First-principles data

With r2SCAN-L, we obtain for Sc$_2$PdAg [Fm-3m] a ΔE$_f$ of -0.52 eV/atom.